Simulation summary

r²SCAN gives La8CoPdPt2 (P2/m) a number of electrons in occupied 5d states per La atom of 2.2, a lanthanum 5d band centre (filled states only, Fermi level at zero) of -1.73 eV, a number of electrons in occupied 4f states per La atom of 0.2, a lanthanum 4f band centre (filled states only, Fermi level at zero) of -2.01 eV, a number of electrons in occupied 3d states per Co atom of 7.9 and a cobalt 3d band centre (filled states only, Fermi level at zero) of -1.86 eV. WC gives dipotassium pentaselenide (K₂Se₅) (C2/m) (remark: doubtful: the gap is so narrow that the bands may be inverted) an electron effective mass m* of 0.19 mₑ. r²SCAN gives Hf₃MoAl₈ intermetallic (R3m) a plasma energy ħω_p of 3.17 eV, an RMS Fermi velocity of 4.16 ×10⁵ m/s, a figure of merit ρ_0λ of 21.8 ×10⁻¹⁶ Ω m², a lowest plasma frequency ω_p of 3.09 eV, a maximum plasma frequency of 3.33 eV and a product of resistivity and electron mean free path along the most favourable axis of 20.6 ×10⁻¹⁶ Ω m². Boltzmann equation in PET-MAD, on a structure that the potential relaxed and DFT didn't predicts that the beryllium tin phosphide BeSnP₂ (P4̄m2) (temperature: 300) has an off-diagonal share of the lattice thermal conductivity at 300 K in an MLIP-based BTE calculation of 0.13 %, a relative contribution of four-phonon processes to the scattering of heat-carrying modes at 300 K, from the Boltzmann transport equation with a machine-learned potential of 6.7 %, a mean free path above which phonons carry half of the heat at 300 K (Boltzmann transport, machine-learned potential) of 189.8 nm, a lattice thermal conductivity κ_a at 300 K (Boltzmann transport, ML potential) of 51.08 W/m-K, a phononic thermal conductivity κ_ph parallel to the crystallographic b axis at 300 K from the BTE with a machine learning potential (MLP) of 51.08 W/m-K and a lattice thermal conductivity κ_L in the c direction at 300 K from the phonon BTE with a machine learning interatomic potential of 29.96 W/m-K. r2SCAN+U predicts that Na2FeO4 (Cmcm) has a largest on-site spin moment (sphere-integrated) of 1.40 μ_B. r²SCAN gives barium orthoborate (Ba₃(BO₃)₂) (R3̄c) an energy separation between the two highest valence bands of 0.00 eV. r²SCAN predicts that Ba₂SrPt₉ intermetallic (R3̄m) has an avg. Bader charge (Ba) of 1.25 e, an avg. Bader charge (Sr) of 1.48 e and an avg. Bader charge (Pt) of -0.44 e. r²SCAN gives LaS2 (Pnma) (remark: without LO-TO splitting) a highest Γ-point phonon frequency of 445 cm⁻¹. r2SCAN+U gives the lanthanum nickel oxide LaNiO₃ (Pm3̄m) an elastic constant C11 of 370 GPa, an elastic constant C12 of 103 GPa and an elastic constant C44 of 99.8 GPa. phonons at Γ and the response to a field (r2SCAN) predicts that the sodium copper hafnium selenide NaCu₃HfSe₄ (P4̄3m) (temperature: 900, bands: hse06, carriers: electrons, doping: 19) has a static permittivity entered in the AMSET transport calculation of 7.1 and an effective polar phonon energy of 21 meV. r²SCAN predicts that LiNO3 (R-3c) has a theoretical smallest direct band-gap energy E_g,dir of 4.02 eV. r²SCAN gives CuSiSbS (R3m) an electron effective mass m* of 0.23 mₑ. r²SCAN predicts that the vanadium gallium nitride V₃Ga₂N (P4₁32) has an elastic constant C11 of 369 GPa, an elastic constant C12 of 137 GPa and an elastic constant C44 of 127 GPa. r2SCAN+SOC predicts that electrons in Y3BiO7 (Cmcm) has a thermopower S with 1e+18 carriers/cm³ at 900 K of -598 uV/K, a thermopower S with 1e+19 carriers/cm³ at 900 K of -400 uV/K, a thermopower S with 1e+20 carriers/cm³ at 900 K of -212 uV/K and a thermopower S with 1e+21 carriers/cm³ at 900 K of -68 uV/K. r²SCAN predicts that the thulium copper silicide TmCuSi (P6₃/mmc) has an Im ε_inter at ħω = 3 eV of 7.2 and an Im ε_inter at ħω = 5 eV of 11. r2SCAN+rVV10 gives the gold bismuth telluride AuBi₂Te (R3̄m) a perceptual lightness L* of 93, a color coordinate a* of 1, a b* of 1 and a metric chroma C*_ab of 2. r2SCAN+rVV10 predicts that amorphous Hf79La21 oxide (remark: a learned potential made the glass) has a κ_min (Cahill-Pohl, 300 K) of 0.85 W/m-K, a high-temperature limit of the Cahill-Pohl minimum thermal conductivity of 0.93 W/m-K, a v_L of 4.53 km s⁻¹ and a transverse speed of sound of 2.42 km s⁻¹. r²SCAN gives Y2Mg3Zn3 (R3m) a number of electrons in occupied 4d states per Y atom of 3.2, an yttrium 4d band centre (filled states only, Fermi level at zero) of -1.86 eV, a number of electrons in occupied 3d states per Zn atom of 10 and a zinc 3d band centre (filled states only, Fermi level at zero) of -7.42 eV. r2SCAN+SOC gives Ca₃InAs₂N (Immm) (remark: The undoped crystal's own electrons and holes change the coefficient by 10 μV/K or more up to 10¹⁹ per cm³ at 300 K, up to 10²⁰ at 600 K and up to 10²⁰ at 900 K, and the second set's often at heavier doping and lower temperature too. Those values, of which some even have their sign reversed, hang on the gap, and on giving electrons and holes the same relaxation time. r2SCAN usually makes a gap too narrow. HSE06 gives these bands a gap of 0.02 eV) an equilibrium electron-hole pair density of the undoped crystal at 300 K of 3e+18 per cm³, an equilibrium electron-hole pair density of the undoped crystal at 600 K of 1.3e+19 per cm³ and an equilibrium electron-hole pair density of the undoped crystal at 900 K of 3.4e+19 per cm³. r²SCAN predicts that the lanthanum rhodium gallium arsenide LaRh₂GaAs (P4/nmm) has a reflectivity at 450 nm of 47 %, a reflectivity at 550 nm of 44 %, a reflectivity at 633 nm of 47 % and a reflectivity at 650 nm of 48 %. r²SCAN predicts that the barium lanthanum palladium boride BaLaPd₈B₂ (P6/mmm) (remark: metallic, and in good metals electrons carry most of the heat) has a B/G ratio of 2.50, a longitudinal sound velocity of 4.52 km s⁻¹, a shear sound velocity of 2.31 km s⁻¹, a mean acoustic wave velocity of 2.59 km s⁻¹, a θ_D of 300 K and an amorphous limit of the lattice thermal conductivity of 0.77 W/m-K. r²SCAN predicts that the cobalt manganese sulfide Co₄MnS₈ (C2/m) (temp. 300 K) (remark: metallic, and in good metals electrons carry most of the heat; the lattice part leaves out scattering by electrons, so may be too high) has an a-axis κ_ph within one 100 nm crystallite of 1.6 W/m-K, a κ_L ∥ b (within one 100 nm grain) of 9.3 W/m-K and a lattice thermal conductivity along the c axis within a single 100 nm grain of 6.3 W/m-K. r2SCAN+D3(BJ) predicts that ZrTe2S6 (C2/m) (-2% biaxial strain in the (001) plane) has a lowest zone-center optical phonon frequency (negative if imaginary) of -36.51 cm⁻¹. r2SCAN+rVV10 predicts that the rubidium lithium cerium selenide Rb₂Li₂CeSe₄ (C2/m) has an E_hull of 0.0 meV/atom, a cohesive energy of the solid of 3.87 eV/atom and a mass density of 4.31 g/cm^3.